First-principles data

Compound	Space group	Method	E_form [eV per atom]
CuNbW2Te6	Cmc21, orthorhombic	DFT-r2SCAN	-0.2